Calculated properties

According to GFN1-xTB (tight binding), SnGe2Si5 in R3m, no. 160 has a unit cell volume (hexagonal axes, 24 atoms) of 566.1 Å³ and a volume per atom of 23.59 Å³.
At the DFT-PBEsol level, Hf2InC in R-3m shows a cell volume (hexagonal axes) of 206.3 Å³ and a number of formula units Z of 3.